Calculated properties

tetragonal KMgSb (P4/nmm, tetragonal) was studied in r²SCAN+rVV10 with independent particles and HSE06's gap, where absorption reaches 1 per μm, where its photon energy at which absorption reaches 1 per μm equals 2.15 eV.
K2PtCl6-type rubidium hexachlorotellurate was studied in r²SCAN+rVV10 with independent particles and HSE06's gap, where absorption reaches 1 per μm (remark: by direct transitions alone, 0.28 eV above the indirect gap), where its photon energy at which absorption reaches 1 per μm equals 3.45 eV.
monoclinic Sb2SiS4F4 (C2, monoclinic) was studied in r²SCAN+rVV10 with independent particles and HSE06's gap, where absorption reaches 1 per μm (remark: by direct transitions alone, 0.81 eV above the indirect gap), where its photon energy at which absorption reaches 1 per μm equals 2.86 eV.
Within r²SCAN+rVV10 with independent particles and HSE06's gap, where absorption reaches 1 per μm, orthorhombic AgPO3 (silver metaphosphate) (P212121, orthorhombic) (gap: HSE06, wavelength: 1550, thickness: 500) (remark: 0.56 eV above the gap) is found to have a photon energy at which absorption reaches 1 per μm of 4.58 eV.
triclinic Sb12B2O21 (P1, triclinic) was studied in r²SCAN with independent particles and HSE06's gap, where absorption reaches 1 per μm, where its photon energy at which absorption reaches 1 per μm equals 3.65 eV.
Within an independent-particle absorption spectrum (r²SCAN+D4, shifted to HSE06's gap), NbBr4 (C2/m) (remark: by direct transitions alone, 0.54 eV above the indirect gap) is found to have a photon energy at which absorption reaches 1 per μm of 2.33 eV.
rhombohedral RbZn4As3 (R-3m, rhombohedral) was studied in r²SCAN+rVV10 with independent particles and r²SCAN+rVV10's gap, where absorption reaches 1 per μm, where its photon energy at which absorption reaches 1 per μm equals 1.14 eV.
Within r²SCAN with independent particles and r²SCAN's gap, where absorption reaches 1 per μm, tetragonal KTaN2 (I-42d, tetragonal) (gap: own, wavelength: 589, thickness: 500) is found to have a photon energy at which absorption reaches 1 per μm of 3.15 eV.
Within r²SCAN with independent particles and HSE06's gap, where absorption reaches 1 per μm, rhombohedral LiAlC (R-3m, rhombohedral) (remark: by direct transitions alone, 1.17 eV above the indirect gap) is found to have a photon energy at which absorption reaches 1 per μm of 2.86 eV.
orthorhombic KSnBr3 (potassium tin tribromide) (Cmcm, orthorhombic) was studied in r²SCAN+rVV10 with independent particles and HSE06's gap, where absorption reaches 1 per μm (remark: by direct transitions alone, 0.21 eV above the indirect gap), where its photon energy at which absorption reaches 1 per μm equals 2.94 eV.
Within r²SCAN+rVV10 with independent particles and HSE06's gap, where absorption reaches 1 per μm, tetragonal Cs3Cd2F7 (I4/mmm, tetragonal) (gap: HSE06, wavelength: 589, thickness: 500) (remark: by direct transitions alone, 1.19 eV above the indirect gap) is found to have a photon energy at which absorption reaches 1 per μm of 7.02 eV.
Within r²SCAN+rVV10 with independent particles and HSE06's gap, where absorption reaches 1 per μm, chalcopyrite zinc tin arsenide is found to have a photon energy at which absorption reaches 1 per μm of 0.82 eV.
CdZrN2 (P3m1) was studied in r²SCAN+D4 with independent particles and r²SCAN+D4's gap, where absorption reaches 1 per μm, where its photon energy at which absorption reaches 1 per μm equals 1.84 eV.
Within r²SCAN+rVV10 with independent particles and G0W0's gap, where absorption reaches 1 per μm, AgInP2Se6 (P-31c) (gap: G0W0, wavelength: 475, thickness: 500) (remark: by direct transitions alone, 0.61 eV above the indirect gap) is found to have a photon energy at which absorption reaches 1 per μm of 2.17 eV.
Within r²SCAN+rVV10 with independent particles and HSE06's gap, where absorption reaches 1 per μm, diindium pentatelluride(I) (remark: by direct transitions alone, 0.36 eV above the indirect gap) is found to have a photon energy at which absorption reaches 1 per μm of 1.71 eV.
KPd2Se3 (R-3m) was studied in an independent-particle absorption spectrum (r²SCAN, shifted to HSE06's gap), where its photon energy at which absorption reaches 1 per μm equals 1.16 eV, its electronic permittivity by independent particles equals 11.12, its spread of the onset of absorption between polarisations equals 0.09 eV and its theoretical height of the onset of absorption above the band gap equals 0.03 eV.